DFT results

1. NdFe3(BO3)4 (R32), temperature: 300, mass of: Nd, mass: 40.0: Boltzmann equation in r2SCAN+U, with Nd's mass set to 40 (remark: without scattering by spins) r2SCAN+U phonon thermal conductivity in the b direction at 300 K from the Boltzmann transport equation with one element's atomic mass changed 4.07 W/m·K, phonon thermal conductivity in the c direction at 300 K from the BTE with r2SCAN+U force constants and an artificial mass for one element 4.65 W/m·K